[PBEsol] L12 Ni₃Ge: lowest zone-center optical phonon frequency (negative if imaginary) = 171.9 cm-1, average linear CTE at 300 K = 11.72 ppm/K, Grüneisen constant γ at 300 K = 2.155, heat capacity at 300 K under constant pressure = 95.76 J/(mol K), S at 298.15 K = 115.76 J/(mol K)
[PET-OMAD-S (machine-learned potential)] YAg (Pm-3m): average linear CTE at 300 K = 16.43 ppm/K, Grüneisen constant γ at 300 K = 1.889, heat capacity at 300 K under constant pressure = 50.24 J/(mol K), S at 298.15 K = 91.60 J/(mol K)
[PET-OMAD-S (machine-learned potential)] Heusler TiCu₂Al, under an applied pressure of 4 GPa: lowest zone-center optical phonon frequency (negative if imaginary) = 142.2 cm-1, average linear CTE at 300 K = 12.39 ppm/K, Grüneisen constant γ at 300 K = 1.879, heat capacity at 300 K under constant pressure = 93.36 J/(mol K), S at 298.15 K = 119.36 J/(mol K)
[PBEsol] orthorhombic Rb₆Te₂Se (Immm): average electronic part of the relative permittivity = 3.495, average linear CTE at 300 K = 28.42 ppm/K, Grüneisen constant γ at 300 K = 1.331, heat capacity at 300 K under constant pressure = 229.86 J/(mol K), S at 298.15 K = 490.32 J/(mol K), isotropically averaged refractive index n(λ → ∞) = 1.869
[PET-OMat, anharmonic (SCPH), at 300 K, on a structure that the potential relaxed and DFT didn't] hexagonal AgPr₃Cu₂Cl₁₂ (P6̄), temperature: 300: volume at 300 K from SCPH with a machine-learned potential = 23.99 A^3/atom, MLP-based SCPH phonon entropy Sph at 300 K = 691 J/(mol K)
[PBEsol, harmonic, at constant volume] monoclinic LiZr₂N₃ (C2/m): isochoric heat capacity at T = 298 K from harmonic lattice dynamics (DFT-PBEsol) = 115.8 J/(mol K)
[PBEsol] rhombohedral CsLaS₂ (R3̄m): average linear CTE at 300 K = 13.86 ppm/K, Grüneisen constant γ at 300 K = 1.340, heat capacity at 300 K under constant pressure = 97.12 J/(mol K), S at 298.15 K = 159.20 J/(mol K)
[r²SCAN, harmonic] hexagonal ThAl₂ (P6/mmm): ω_upper/ω_lower of the lowest phonon gap (r2SCAN, 1 if none) = 1.36, zero-point energy EZP from r2SCAN phonons = 37.9 meV atom⁻¹, r²SCAN-calculated S_vib at 298 K = 92.4 J/(mol K)
[r²SCAN, harmonic, at constant volume] orthorhombic RbRa₂Ta₃O₁₀ (Amm2): Cv (r2SCAN, harmonic, T = 298 K) = 323 J/(mol K)
[a learned potential, harmonic, at constant volume, on a structure that the potential relaxed and DFT didn't] rhombohedral La₂Si₆O₁₅ (R3̄c): harmonic vibrational heat capacity at T = 298 K using a machine-learning force field (MLFF) = 363 J/(mol K)
[PBEsol, quasi-harmonic to first order, at constant pressure] fluorite-type NbH₂ (Fm3̄m): isobaric heat capacity Cp at 300 K (PBEsol) = 29.4 J/(mol K)
[PBEsol, harmonic] orthorhombic Ba₃O₂Te (Immm): top-to-bottom frequency ratio of the lowest-lying gap in the PBEsol phonon spectrum (1 when there is no gap) = 1, E_ZPE from PBEsol phonons = 26.2 meV atom⁻¹, PBEsol vibrational entropy S_vib at 298 K = 244.2 J/(mol K), isochoric heat capacity at T = 298 K from harmonic lattice dynamics (DFT-PBEsol) = 142.2 J/(mol K)
[r²SCAN, harmonic] trigonal K₂SnF₆ (P31c): ω_upper/ω_lower of the lowest phonon gap (r2SCAN, 1 if none) = 1.07, zero-point energy EZP from r2SCAN phonons = 43.5 meV atom⁻¹, r²SCAN-calculated S_vib at 298 K = 282.6 J/(mol K)
[PBEsol] cubic LiPt₂ (Fd3̄m): average linear CTE at 300 K = 8.705 ppm/K, heat capacity at 300 K under constant pressure = 72.81 J/(mol K), S at 298.15 K = 110.91 J/(mol K)
[PBEsol, harmonic] trigonal SrInPbH (P3m1), element: Sr: top-to-bottom frequency ratio of the lowest-lying gap in the PBEsol phonon spectrum (1 when there is no gap) = 1.24, E_ZPE from PBEsol phonons = 44.9 meV atom⁻¹, PBEsol vibrational entropy S_vib at 298 K = 157.2 J/(mol K), PBEsol strontium phonon band center = 83 cm-1, PBEsol ⟨F⟩ of Sr = 40 N/m, Sr RMS thermal displacement per Cartesian direction at 0 K from PBEsol = 0.0529 angstrom
[a learned potential, harmonic, on a structure that the potential relaxed and DFT didn't] rhombohedral K₂Sn₂O₃ (R32): upper-to-lower edge frequency ratio of the lowest phonon band gap (machine-learning potential, 1 if no gap) = 1.76, ZPE (MLIP) = 41.2 meV atom⁻¹, harmonic lattice entropy at 298 K from ML force field phonons = 230.3 J/(mol K)